DFT results

Within r2SCAN+rVV10, Ac4NiRhBr2 [P2/m] is found to have an imaginary part of the interband dielectric function at 0.5 eV of 16, an imaginary part of the interband dielectric function at 0.75 eV of 24, an imaginary part of the interband dielectric function at 1 eV of 21, an imaginary part of the interband dielectric function at 1.25 eV of 15, an imaginary part of the interband dielectric function at 1.5 eV of 11 and an imaginary part of the interband dielectric function at 2 eV of 6.9.
Within DFT-r2SCAN, Ba3YAl8 [R3m] is found to have an imaginary part of the interband dielectric function at 0.5 eV of 85, an imaginary part of the interband dielectric function at 0.75 eV of 57, an imaginary part of the interband dielectric function at 1 eV of 32, an imaginary part of the interband dielectric function at 1.25 eV of 29, an imaginary part of the interband dielectric function at 1.5 eV of 32 and an imaginary part of the interband dielectric function at 2 eV of 20.
Nb3W4Mo4 [C2/m] was studied in DFT-r2SCAN, where its imaginary part of the interband dielectric function at 0.5 eV equals 38, its imaginary part of the interband dielectric function at 0.75 eV equals 31, its imaginary part of the interband dielectric function at 1 eV equals 39, its imaginary part of the interband dielectric function at 1.25 eV equals 37, its imaginary part of the interband dielectric function at 1.5 eV equals 32 and its imaginary part of the interband dielectric function at 2 eV equals 25.
Within DFT-r2SCAN, Au6Zn8Sn [R-3] is found to have an imaginary part of the interband dielectric function at 0.5 eV of 141, an imaginary part of the interband dielectric function at 0.75 eV of 55, an imaginary part of the interband dielectric function at 1 eV of 36, an imaginary part of the interband dielectric function at 1.25 eV of 31, an imaginary part of the interband dielectric function at 1.5 eV of 34 and an imaginary part of the interband dielectric function at 2 eV of 20.
LaCoRuO6 [P312] was studied in r2SCAN+U, where its imaginary part of the interband dielectric function at 0.5 eV equals 3.6, its imaginary part of the interband dielectric function at 0.75 eV equals 2.6, its imaginary part of the interband dielectric function at 1 eV equals 3.9, its imaginary part of the interband dielectric function at 1.25 eV equals 1.1, its imaginary part of the interband dielectric function at 1.5 eV equals 1.2 and its imaginary part of the interband dielectric function at 2 eV equals 8.4.
Pd5ZnP [P4/mmm] was studied in DFT-r2SCAN, where its imaginary part of the interband dielectric function at 3 eV equals 12 and its imaginary part of the interband dielectric function at 5 eV equals 4.2.
Within DFT-r2SCAN, La3Rh2Al9 [Immm] is found to have an imaginary part of the interband dielectric function at 3 eV of 14 and an imaginary part of the interband dielectric function at 5 eV of 9.7.
YFe8Al4 [I4/mmm] was studied in DFT-r2SCAN, where its imaginary part of the interband dielectric function at 3 eV equals 11 and its imaginary part of the interband dielectric function at 5 eV equals 6.9.
Cu2SnTe3 [Imm2] was studied in r2SCAN+rVV10, where its imaginary part of the interband dielectric function at 3 eV equals 10 and its imaginary part of the interband dielectric function at 5 eV equals 7.9.
Within DFT-r2SCAN, CaYPd4Sn2 [P-6m2] is found to have an imaginary part of the interband dielectric function at 0.5 eV of 31, an imaginary part of the interband dielectric function at 0.75 eV of 23, an imaginary part of the interband dielectric function at 1 eV of 13, an imaginary part of the interband dielectric function at 1.25 eV of 9.1, an imaginary part of the interband dielectric function at 1.5 eV of 7.9 and an imaginary part of the interband dielectric function at 2 eV of 7.4.
Within DFT-r2SCAN, NdPtIn [P-62m] is found to have an imaginary part of the interband dielectric function at 0.5 eV of 58, an imaginary part of the interband dielectric function at 0.75 eV of 28, an imaginary part of the interband dielectric function at 1 eV of 21, an imaginary part of the interband dielectric function at 1.25 eV of 21, an imaginary part of the interband dielectric function at 1.5 eV of 19 and an imaginary part of the interband dielectric function at 2 eV of 20.
Within DFT-r2SCAN, Cu7Ag [Cmmm] is found to have an imaginary part of the interband dielectric function at 3 eV of 6.5 and an imaginary part of the interband dielectric function at 5 eV of 6.4.
Within DFT-r2SCAN, Zr3Ti2Sn3 [P63/mcm] is found to have an imaginary part of the interband dielectric function at 0.5 eV of 45, an imaginary part of the interband dielectric function at 0.75 eV of 31, an imaginary part of the interband dielectric function at 1 eV of 23, an imaginary part of the interband dielectric function at 1.25 eV of 21, an imaginary part of the interband dielectric function at 1.5 eV of 24 and an imaginary part of the interband dielectric function at 2 eV of 24.
SrMgAu4Sn2 [R-3m] was studied in DFT-r2SCAN, where its imaginary part of the interband dielectric function at 0.5 eV equals 58, its imaginary part of the interband dielectric function at 0.75 eV equals 91, its imaginary part of the interband dielectric function at 1 eV equals 61, its imaginary part of the interband dielectric function at 1.25 eV equals 31, its imaginary part of the interband dielectric function at 1.5 eV equals 23 and its imaginary part of the interband dielectric function at 2 eV equals 17.
Within DFT-r2SCAN, Hf3NiAu2Zn3 [P-62m] is found to have an imaginary part of the interband dielectric function at 0.5 eV of 49, an imaginary part of the interband dielectric function at 0.75 eV of 41, an imaginary part of the interband dielectric function at 1 eV of 25, an imaginary part of the interband dielectric function at 1.25 eV of 21, an imaginary part of the interband dielectric function at 1.5 eV of 28 and an imaginary part of the interband dielectric function at 2 eV of 26.
Within DFT-r2SCAN, La2Ni3AlGe4 [P-4m2] is found to have an imaginary part of the interband dielectric function at 3 eV of 14 and an imaginary part of the interband dielectric function at 5 eV of 12.
ZrPtGe [Pnma] was studied in DFT-r2SCAN, where its imaginary part of the interband dielectric function at 3 eV equals 17 and its imaginary part of the interband dielectric function at 5 eV equals 10.
RuZn2Si [P6_3/mmc] was studied in DFT-r2SCAN, where its imaginary part of the interband dielectric function at 3 eV equals 12 and its imaginary part of the interband dielectric function at 5 eV equals 11.
Within DFT-r2SCAN, Ti3GaC [Pmmm] is found to have an imaginary part of the interband dielectric function at 0.5 eV of 36, an imaginary part of the interband dielectric function at 0.75 eV of 24, an imaginary part of the interband dielectric function at 1 eV of 20, an imaginary part of the interband dielectric function at 1.25 eV of 21, an imaginary part of the interband dielectric function at 1.5 eV of 23 and an imaginary part of the interband dielectric function at 2 eV of 21.
Within DFT-r2SCAN, SrLa3Pt8 [R3m] is found to have an imaginary part of the interband dielectric function at 3 eV of 17 and an imaginary part of the interband dielectric function at 5 eV of 8.7.
VB3 [C2/m] was studied in DFT-r2SCAN, where its imaginary part of the interband dielectric function at 0.5 eV equals 34, its imaginary part of the interband dielectric function at 0.75 eV equals 25, its imaginary part of the interband dielectric function at 1 eV equals 25, its imaginary part of the interband dielectric function at 1.25 eV equals 31, its imaginary part of the interband dielectric function at 1.5 eV equals 28 and its imaginary part of the interband dielectric function at 2 eV equals 25.
Ba2Hg3Pd7O14 [C2/m] was studied in DFT-r2SCAN, where its imaginary part of the interband dielectric function at 3 eV equals 8.9 and its imaginary part of the interband dielectric function at 5 eV equals 5.8.
BaAuAl2Ge [I4mm] was studied in DFT-r2SCAN, where its imaginary part of the interband dielectric function at 0.5 eV equals 59, its imaginary part of the interband dielectric function at 0.75 eV equals 36, its imaginary part of the interband dielectric function at 1 eV equals 20, its imaginary part of the interband dielectric function at 1.25 eV equals 16, its imaginary part of the interband dielectric function at 1.5 eV equals 14 and its imaginary part of the interband dielectric function at 2 eV equals 22.
Within DFT-r2SCAN, CaPd4AuSn2 [R-3m] is found to have an imaginary part of the interband dielectric function at 3 eV of 11 and an imaginary part of the interband dielectric function at 5 eV of 6.5.
Within DFT-r2SCAN, YSc2O4 [Cmcm] is found to have an imaginary part of the interband dielectric function at 3 eV of 0.45 and an imaginary part of the interband dielectric function at 5 eV of 0.06.
Within DFT-r2SCAN, TaCuAu4 [P4/mmm] is found to have an imaginary part of the interband dielectric function at 3 eV of 11 and an imaginary part of the interband dielectric function at 5 eV of 6.2.
TiOs3Be8 [P3m1] was studied in DFT-r2SCAN, where its imaginary part of the interband dielectric function at 3 eV equals 21 and its imaginary part of the interband dielectric function at 5 eV equals 8.9.
Within DFT-r2SCAN, LaScNi4Ga2 [P-6m2] is found to have an imaginary part of the interband dielectric function at 3 eV of 11 and an imaginary part of the interband dielectric function at 5 eV of 7.1.
Sr2MgIr3Ga4 [P-4m2] was studied in DFT-r2SCAN, where its imaginary part of the interband dielectric function at 0.5 eV equals 95, its imaginary part of the interband dielectric function at 0.75 eV equals 61, its imaginary part of the interband dielectric function at 1 eV equals 36, its imaginary part of the interband dielectric function at 1.25 eV equals 25, its imaginary part of the interband dielectric function at 1.5 eV equals 24 and its imaginary part of the interband dielectric function at 2 eV equals 17.
Sc3Ni2CuZn3 [P-62m] was studied in DFT-r2SCAN, where its imaginary part of the interband dielectric function at 3 eV equals 12 and its imaginary part of the interband dielectric function at 5 eV equals 8.2.
Within DFT-r2SCAN, Ag2Au2Sn [P4/mbm] is found to have an imaginary part of the interband dielectric function at 0.5 eV of 108, an imaginary part of the interband dielectric function at 0.75 eV of 86, an imaginary part of the interband dielectric function at 1 eV of 71, an imaginary part of the interband dielectric function at 1.25 eV of 34, an imaginary part of the interband dielectric function at 1.5 eV of 20 and an imaginary part of the interband dielectric function at 2 eV of 12.
SrNiSb [P6_3/mmc] was studied in r2SCAN+rVV10, where its imaginary part of the interband dielectric function at 3 eV equals 3.8 and its imaginary part of the interband dielectric function at 5 eV equals 4.5.